formula; symmetry; system; functional; remark; result; lab value
C14H23NO2; P-1; -; r2SCAN+rVV10; -; "nearest neighbours (H–O) 0.98 Å; nearest neighbours (C–H) 1.09 Å; nearest neighbours (C–O) 1.25 Å; nearest neighbours (C–N) 1.34 Å"; -
BaCu2S2; Pnma; -; r2SCAN+rVV10; -; "density 5.76 g/cm³; energy above competing phases -9 meV/atom; cohesive energy 4.46 eV/atom"; -
BaIrZn2Ga; P4/mmm; -; r2SCAN; -; "electrons per atom (filled shells, Ba 5p) 6.0; band centre from the Fermi level (filled shells, Ba 5p) -14.39 eV; electrons per atom (filled shells, Ir 5d) 8.4; band centre from the Fermi level (filled shells, Ir 5d) -3.12 eV; electrons per atom (filled shells, Zn 3d) 10; band centre from the Fermi level (filled shells, Zn 3d) -7.30 eV"; -
PtCu5Au4; P4/mmm; -; r2SCAN; -; bulk modulus 168 GPa; -
CaAgSi2; Pnma; -; r2SCAN; -; "plasma frequency 3.45 eV; rms Fermi velocity 5.67 ×10⁵ m/s; resistivity times mean free path 25.1 ×10⁻¹⁶ Ω m²; lowest plasma frequency 2.44 eV; highest plasma frequency 4.32 eV; resistivity times mean free path along best axis 17.0 ×10⁻¹⁶ Ω m²"; -
BaAl2Ge2; I4/mmm; -; r2SCAN; -; "field gradient Vzz (Ba) -1.72 ×10²¹ V/m²; field gradient's asymmetry (Ba) 0.00; quadrupole coupling size (Ba) 9.82 MHz; highest NQR line (Ba) 4.91 MHz; field gradient Vzz (Al) 0.03 ×10²¹ V/m²; field gradient Vzz (Ge) -0.02 ×10²¹ V/m²"; -
In2VTe4; P-3m1; -; r2SCAN+rVV10; -; "nearest neighbours (In–Te) 2.73 Å; nearest neighbours (V–Te) 2.84 Å"; -
Ca3Sc4O9; R3; -; PBEsol; without LO-TO splitting; highest zone-center phonon 709 cm⁻¹; -
Ir2Pt; P-3m1; (0001) face; BEEF-vdW, on RPBE's structures; -; "adsorption energy of O by BEEF-vdW 0.62 eV; adsorption energy of CO by BEEF-vdW -1.90 eV; adsorption energy of O less that of CO by BEEF-vdW 2.53 eV"; -
RhF3; R-3c; -; r2SCAN + spin-orbit coupling; The undoped crystal's own electrons and holes change the coefficient by 10 μV/K or more up to 10¹⁸ per cm³ at 900 K, and the second set's often at heavier doping and lower temperature too. Those values hang on the gap, and on giving electrons and holes the same relaxation time. r2SCAN usually makes a gap too narrow. HSE06 gives these bands a gap of 3.12 eV; undoped Seebeck coefficient with scattering by density of states (900 K) -214 μV/K; -
ScHf2Ti6N9; R-3m; -; r2SCAN; -; "density 7.42 g/cm³; energy above competing phases 42 meV/atom; cohesive energy 6.82 eV/atom; states at Fermi level 0.42 per eV per atom"; -
Mg2UMoO6; R3; -; r2SCAN+U shifted to the HSE06 gap; -; "refractive index at long wavelengths 2.19; electronic permittivity 4.82; refractive index at 589 nm 2.36; birefringence at long wavelengths 0.029; birefringence at 589 nm 0.046; onset of direct absorption at 1 per μm 2.64 eV"; -
Na2MgGeTe4; I-42m; -; r2SCAN, harmonic; -; "lowest optical phonon at Γ (negative if imaginary) by r2SCAN 52 cm⁻¹; highest phonon at Γ without the LO shift by r2SCAN 268 cm⁻¹; lowest phonon among the waves that double the cell (negative if imaginary) by r2SCAN 26 cm⁻¹; most imaginary phonon (negative, or 0 if there is none) by r2SCAN 0 cm⁻¹; top of the phonon spectrum by r2SCAN 284 cm⁻¹; mean phonon frequency by r2SCAN 114 cm⁻¹"; -
Sr2TiO4 (001) [I4/mmm] on PbF4 (001) [I4/mmm]; -; -; r2SCAN+rVV10; -; "work of separation 0.937 J/m²; shortest distance across 2.41 Å; interface dipole -4.26 eV"; -
SnHfSiGeO7; P1; -3.6% axial strain in the [001] direction; LDA; -; computed smallest direct gap 3.021 eV; -
PrRu4B4; P42/n; (100) surface; LDA; -; work function 3.74 eV; -
CaPd4Si2; P4_2/mnm; -; r2SCAN; -; "absorption of a small sphere in water (400 to 700 nm) 22 μm²/μm³; absorption of a small sphere in water (700 to 1350 nm) 5.0 μm²/μm³"; -
Cs2TiBr4Cl2; C2/m; -; r2SCAN+rVV10; -; "quadrupole coupling size (Ti) 13.7 MHz; highest NQR line (Ti) 2.94 MHz; field gradient Vzz (Br) 20.2 ×10²¹ V/m²; field gradient's asymmetry (Br) 0.15; quadrupole coupling size (Br) 151 MHz; highest NQR line (Br) 75.7 MHz"; -
TiCu5; Cmmm; -; r2SCAN; -; "electrons per atom (filled shells, Ti 3d) 3.0; band centre from the Fermi level (filled shells, Ti 3d) -2.29 eV; electrons per atom (filled shells, Cu 3d) 9.7; band centre from the Fermi level (filled shells, Cu 3d) -3.32 eV"; -
HgBeS2; Pna21; F on S's site, site 4a at 0.11 0.16 0.6, in the growth that favours it most; r2SCAN with HSE06 band edges; -; "formation energy with Fermi level at valence band top (charge +1) 0.00 eV; formation energy with Fermi level at valence band top (charge -1) 3.29 eV; formation energy with Fermi level at valence band top (charge -2) 6.18 eV; formation energy with Fermi level at valence band top (charge -3) 9.13 eV"; -
Sr2AcGaO5; I4/mcm; -; r2SCAN; -; electron effective mass 0.38 electron masses; -
CaLaGe3; Cmcm; -; r2SCAN; -; density 5.40 g/cm³; -
NaMgUBr6; P-31c; -; HSE06; -; computed band gap 3.03 eV; -
C10H21Br2N3; P2_1; -; r2SCAN+rVV10; -; "bulk over shear modulus 2.61; longitudinal sound speed 3.23 km/s; transverse sound speed 1.63 km/s; mean sound speed 1.82 km/s; Debye temperature 255 K; minimum lattice thermal conductivity 0.80 W/(m K)"; -
Mg4Te3Se; P-4m2; neutral vacant magnesium site, in the magnesium-rich limit; r2SCAN+rVV10; -; formation energy 4.40 eV; -
monoclinic Nb12WO33; -; -; r2SCAN; -; "electronic permittivity 5.08; ionic permittivity 38.3; refractive index 2.25; birefringence 0.031; reflectance below the gap 0.148; electronic polarisability 87.8 Å³ per formula unit"; -
YNiP; P6_3/mmc; (0001) face, top layer Y, then NiP and, on the other side, top layer NiP, then Y; r2SCAN; -; "mean surface energy 1.90 J/m²; mean tensile surface stress averaged over directions 1.5 N/m"; -
Sm2Fe2O3Se2; I4/mmm; -; r2SCAN; -; electron effective mass 18.00 electron masses; -
K4BaGe3O9; C2; -; HSE06; -; computed band gap 5.13 eV; -
spinel Sn3N4; Fd-3m; on the r2SCAN structure; G0W0@HSE06; -; computed band gap 1.88 eV; band gap 1.6 eV (γ, spinel, direct, approximate)
Ba2LaTaO6; C2/m; vacant tantalum site, optimal growth conditions for forming the defect; r2SCAN with HSE06 band edges; further charges may be stable; formation energy with Fermi level in mid gap 3.85 eV; -
Ba3PdPt; C2/m; -; r2SCAN; -; "elastic constant (C44) 6.9 GPa; elastic constant (C55) 9.5 GPa; elastic constant (C66) 13.3 GPa; elastic constant (C15) 0.8 GPa; elastic constant (C25) -1.6 GPa; elastic constant (C35) -3.1 GPa"; -